Computed values

Within DFT-r2SCAN, LuAlO3 (LuAP) in P21/m is found to have a volume of the conventional unit cell (Z = 2) of 129.6 Å³ and a volume per atom of 12.96 Å³.
TlCuI3 in P63/mmc was studied in DFT-PBE, where its cell volume V (10 atoms) equals 355.8 Å³.
Within r2SCAN+rVV10, SbAs3Se6 in P-1 is found to have a volume of the conventional unit cell (Z = 2) of 538.2 Å³.
Within DFT-r2SCAN, Ti2ReRu in P4/mmm is found to have a unit cell volume (4 atoms) of 58.80 Å³.
Ta4SeS11 in Pm was studied in r2SCAN+D3(BJ), where its unit cell volume equals 301.9 Å³ and its number of formula units Z equals 1.
Mg3TiO5 in C2/m was studied in DFT-r2SCAN, where its volume of the unit cell equals 371.2 Å³ and its number of atoms in the cell equals 36.
MgSc6Sn in P-6m2 was studied in DFT-r2SCAN, where its unit cell volume equals 187.4 Å³, its number of atoms in the cell equals 8 and its volume per atom equals 23.43 Å³.
Within HSEsol, Li3BiSe4 in Cmmm is found to have a unit cell volume (Z = 2) of 323.4 Å³ and a volume per atom of 20.21 Å³.
Within DFT-HSE06, Ca2BO3F in R-3c is found to have a unit cell volume (hexagonal axes) of 927.3 Å³ and a number of formula units Z of 6.
Pd5Ag2CuAuSn3 in Cm was studied in DFT-PBEsol, where its cell volume V equals 393.5 Å³, its number of formula units Z equals 2 and its volume per atom equals 16.40 Å³.
Within DFT-r2SCAN, PaTcGe in Pnma is found to have a cell volume V (Z = 4) of 225.5 Å³ and a volume per atom of 18.79 Å³.
Within r2SCANh, Cs2TlVSe4 in I-42m is found to have a unit cell volume (Z = 2) of 575.5 Å³ and a volume per atom of 35.97 Å³.